First-principles data

## La2IrSn8 in P4/mmm
r²SCAN results
energy above hull: 59 meV/atom
cohesive energy: 4.19 eV/atom
states at Fermi level: 0.30 per eV per atom
unenhanced Sommerfeld coefficient: 7.7 mJ/(mol K²)
density: 8.31 g/cm³
formation energy with spin-orbit coupling: -0.448 eV/atom

## Sc$_{6}$FeGa$_{2}$ in P$\bar{6}$2m, no. 189
r²SCAN results
energy above hull: 40 meV/atom
cohesive energy: 4.18 eV/atom
states at Fermi level: 0.58 per eV per atom
unenhanced Sommerfeld coefficient: 12.24 mJ/(mol K²)
density: 4.16 g/cm³